Crystal, Symmetry, Functional, Hole mass (at 4° from a) [m_e], Hole mass (at 16° from the normal to the ac plane) [m_e], Hole mass (at 20° from the normal to the ab plane) [m_e]
C16H12Ag2N8, P-1, r2SCAN+rVV10, 1.5, 3.1, 6.6